Computed values

- rhombohedral CaVO$_{2}$ (calcium vanadium oxide) (No. 166): Boltzmann equation in the hybrid HSE06 (remark: without scattering by spins) lattice thermal conductivity anisotropy ratio κ$_{max}$/κ$_{min}$ at room temperature (BTE, HSE06) 1.25, HSE06-BTE phonon thermal conductivity at room temperature, minimised over all directions 23.81 W/m-K, directionally averaged HSE06 κ$_{L}$ at room temperature 27.79 W/m-K